{"compound": "I-4 InPS4(100) on P21 Te2O5(001)", "method": "r2SCAN+rVV10", "work of separation per unit area [J/m²]": 0.694, "shortest film–substrate distance [Å]": 2.04, "interface dipole Δ [eV]": 0.632}
{"compound": "Fm-3m ThN(111) on P63/mmc Co(0001)", "method": "r2SCAN+rVV10", "work of separation per unit area [J/m²]": 3.76, "shortest film–substrate distance [Å]": 2.68, "Φ(ThN) − Φ(Co) [eV]": -1.37}
{"compound": "Fm-3m NaF(100)/F-43m CdTe(110) junction, lattice match 2", "method": "r2SCAN+rVV10", "work of separation per unit area [J/m²]": 0.157, "shortest film–substrate distance [Å]": 2.37, "interface dipole Δ [eV]": -1.39}
{"compound": "I4/mmm Ba2ZrS4(001) on I-42m Zr3GeO8(001)", "method": "r2SCAN+rVV10", "work of separation per unit area [J/m²]": 0.90, "shortest film–substrate distance [Å]": 2.75, "interface dipole Δ [eV]": -1.41}